1. Cu₃SbSe₄ in Pmn2₁, No. 31: r2SCAN meta-GGA Vzz at the Sb nucleus 1.01 ×10²¹ V/m², EFG asymmetry parameter η at the Sb site 0.81, absolute value of eQV_zz/h at the antimony nucleus 13.3 MHz, highest ν_NQR(Sb) 3.63 MHz
2. NaAg₃Bi₂Ni₄V₆O₂₄ in C2/c, No. 15, temperature: 200: r2SCAN+U relative weight of four-phonon processes in the scattering of heat-conducting phonons at 200 K (r2SCAN+U Boltzmann transport) 14.7 %, thermal-conductivity-weighted median phonon mean free path Λ50 at 200 K (Boltzmann transport, r2SCAN with Hubbard U) 6.2 nm
3. AgInGeO₄ in I4̄, No. 82: DD-RSH-CAM theoretical band-gap energy 4.08 eV
4. LaRu₂Sb₂ in I4/mmm, No. 139: r2SCAN meta-GGA theoretical band-gap energy 0.00 eV